DFT results

Formula	Symmetry	Theory	Result
perovskite O<sub>3</sub>SmTi	-	DFT (r2SCAN)	conventional cell volume (20 atoms) 238.6 Å³
cubic Hf<sub>3</sub>Sb	Pm-3m	DFT (r2SCAN)	volume of the conventional unit cell 85.43 Å³; number of atoms in the cell 4
TaNO	I41md	r²SCAN+rVV10	unit cell volume (Z = 4) 155.9 Å³; volume per atom 12.99 Å³
tetragonal GeLaNi<sub>2</sub>Sb	P4/nmm	r²SCAN+rVV10	volume of the conventional unit cell (Z = 2) 185.0 Å³